According to r²SCAN+rVV10, tetragonal Mg14ZnO15 (I4/m) has a conventional cell volume (Z = 2) of 555.6 Å³ and a volume per atom of 9.260 Å³. According to rigid-ion Morse (force field), tetragonal SrCaTi2O6 (I-42m) has a conventional cell volume of 234.0 Å³, a number of formula units Z of 2 and a volume per atom of 11.70 Å³. At the r2SCAN level, monoclinic AgMnSeI (Cc) shows a conventional cell volume (16 atoms) of 482.4 Å³ and a volume per atom of 30.15 Å³. According to PET-MAD-S 1.6 (machine-learned potential), cubic BaTiF6 (barium fluorotitanate) (Fm-3m) has a conventional cell volume (Z = 4) of 720.4 Å³.